Simulation summary

We ran HISS on the (010) surface of Mg2GeO4 in Pbam (9.0 Å film) and found that its calculated band gap is 6.09 eV. As measured, Mg2GeO4 (spinel, Fd-3m) has an optical gap of 5.1 eV (film, spectroscopic ellipsometry).
We ran r2SCAN+rVV10 on Ba2SiS4 in Pnma (remark: without LO-TO splitting) and found that its highest zone-center phonon frequency is 558 cm-1.
When CaZn3Te4 in Pm is calculated with r²SCAN, the mean electron effective mass is 0.13 m_e.
When amorphous SnO2-Ga2O3-Al2O3 (13.1 mol% Ga2O3 and 11.9 mol% Al2O3, balance SnO2) is calculated with r2SCAN with HSE06's shift (remark: a learned potential made the glass), the refractive index at 633 nm is 1.981.
We ran r²SCAN on Na7BiMg2HgTeO12 in P2 and found that its density is 5.40 g/cm³, its energy above competing phases is 26 meV/atom and its cohesive energy is 3.82 eV/atom.
We ran r2SCAN+rVV10 on Pm-3m RuAl (110) on top of Cmc21 Si2N2O (110) and found that its shortest distance across is 1.94 Å and its interface dipole is -0.354 eV.
We ran r²SCAN on the (0001) LaHfSbO6 surface in P312 and found that its surface energy is 1.11 J/m2.
When Mo3GeSi2 in P4/mmm is calculated with r²SCAN, the resistivity times mean free path, ρλ (along c) is 6.752 10⁻¹⁶ Ω m².
We ran r²SCAN on the (001) KNa2P3O9 surface in P-1 (top layer O, then 2 O, from the bulk band edges) and found that its surface electron affinity is 0.97 eV.
We ran r²SCAN on CsCl-type TiIr and found that its density is 13.30 g/cm³, its cohesive energy is 6.75 eV/atom and its states at Fermi level is 0.962 per eV per atom.
When CrCoRuAl in F-43m is calculated with r²SCAN, the elastic constant (C11) is 326 GPa, the elastic constant (C12) is 137 GPa and the elastic constant (C44) is 154 GPa.
When LaSc5Al3 in P63/mcm is calculated with r²SCAN, the colour CIELAB (L*) is 75, the colour CIELAB (a*) is 1, the colour CIELAB (b*) is -2 and the colour CIELAB (C*) is 2.
We ran r2SCAN+rVV10 and r2SCAN on MgCdTe2 in I-42d (remark: signs depend on the cell's orientation) and found that its piezoelectric strain coefficient (d14) is 6.6 pC/N and its piezoelectric strain coefficient (d36) is 6.1 pC/N.
When Cl on S's site in Cu2MoS4 in P-42m is calculated with r2SCAN+rVV10 with HSE06 band edges, the zero phonon line (hole capture at charge 0) is 1.02 eV, the relaxation energy (hole capture at charge 0) is 0.12 eV, the mean phonon energy (hole capture at charge 0) is 34 meV, the emission peak if radiative (hole capture at charge 0) is 0.90 eV and the emission width at 300 K (hole capture at charge 0) is 0.20 eV.
We ran HSE06 on O 1s core-level photoemission in Y2VO5 in C2/c and found that its binding energy from the valence band top is 528.46 eV.
When Sc2RuRhCo4C2 in I4/mmm is calculated with GGA-PBEsol, the formation energy is -0.37 eV/atom.
We ran r²SCAN on Al2MnWO8 in Cmmm and found that its largest spin moment on one atom is 2.591 μB.
When SrLaMnN4 in P21/m is calculated with r²SCAN, the electrons per atom (filled shells, La 5d) is 1.4, the band centre from the valence band top (filled shells, La 5d) is -2.36 eV, the electrons per atom (filled shells, La 4f) is 0.2, the band centre from the valence band top (filled shells, La 4f) is -1.23 eV, the electrons per atom (filled shells, Mn 3d) is 4.9 and the band centre from the valence band top (filled shells, Mn 3d) is -3.86 eV.
We ran r²SCAN on Sr3PtO6 in R-3 and found that its bulk over shear modulus is 3.29, its longitudinal sound speed is 4.85 km/s, its transverse sound speed is 2.25 km/s, its mean sound speed is 2.54 km/s, its Debye temperature is 300 K and its minimum lattice thermal conductivity is 0.82 W/(m K).
When Ba3Pd8In in R3m is calculated with r²SCAN, the resistivity times mean free path along worst axis is 31.9 ×10⁻¹⁶ Ω m².
We ran r²SCAN on Ca5LaCo6N6 in P21/m and found that its calculated band gap is 0.00 eV.
We ran r2SCAN+rVV10 on BaSc2Se4 in Cmcm and found that its mean electron effective mass is 0.53 m_e.
We ran r2SCAN with HSE06 band edges on the point defect Cu_i in Cu2GeS3 in Imm2 (in the growth regime where the defect forms most readily) and found that its formation energy with Fermi level in mid gap is 1.49 eV.
We ran r²SCAN on EuFe4P12 in Im-3 and found that its shear modulus is 132 GPa, its Young's modulus is 309 GPa, its Poisson ratio is 0.17, its density is 5.25 g/cm³, its hydrostatic bulk modulus is 157 GPa and its universal anisotropy index is 0.01.
We ran r²SCAN on B2 MgRh and found that its resistivity rise at 300 K is 0.36 % per K, its resistivity at 77 K is 0.77 μΩ cm, its resistivity of 8nm wire along best of three axes at 300 K is 12 μΩ cm, its current weighted mean free path at 300 K is 18 nm, its Drude lifetime at 300 K is 22 fs and its electronic thermal conductivity by Wiedemann Franz at 300 K is 170 W/(m K).
When Hf4Se5S3 in Pm (ordered, space group Pm, 46% unlike pairs) is calculated with r2SCAN+D3(BJ), the calculated band gap is 0.81 eV.
We ran PBE0+SOC on Al2GeS in I-42d and found that its lowest optical phonon at the zone centre (negative if imaginary) is 101.7 cm⁻¹.
We ran r²SCAN on Sc7Cl10 in C2/m and found that its formation energy is -1.98 eV/atom.
We ran r²SCAN on Sr2AgGa in P4/mmm and found that its interband ε2 (0.5 eV) is 69, its interband ε2 (0.75 eV) is 30, its interband ε2 (1 eV) is 19, its interband ε2 (1.25 eV) is 11, its interband ε2 (1.5 eV) is 8.6 and its interband ε2 (2 eV) is 11.
We ran r2SCAN+rVV10 on Na2PuBr6 in Pnnm and found that its effective density of valence states at 300 K is 1.3e+20 per cm³, its distance to the next valence band of its spin is 0.00 eV and its distance to the valence top of the other spin is 0.28 eV.
When SrN2 in C2/c is calculated with r²SCAN, the elastic constant (C11) is 113 GPa, the elastic constant (C12) is 40.8 GPa, the elastic constant (C13) is 42.7 GPa, the elastic constant (C22) is 116 GPa, the elastic constant (C23) is 51.1 GPa and the elastic constant (C33) is 106 GPa.
We ran r²SCAN on the (101) Ti4NiPd surface in P4/mmm (top layer 2 Ti, then NiPd) and found that its work function is 3.21 eV.